orthorhombic Ca2 Cu1 N2 Ni1 [Pmmm] / r²SCAN / density of states at the Fermi level 0.22 per eV per atom
orthorhombic B2 Ni1 Sc1 [Pnma] / r²SCAN / density of states at the Fermi level 0.35 per eV per atom
Ba6Ga2I3Br [C2/m] / r2SCAN+rVV10 / density of states at the Fermi level 0.39 per eV per atom
monoclinic Sc4 Se1 Te4 [C2/m] / r2SCAN+rVV10 / density of states at the Fermi level 0.44 per eV per atom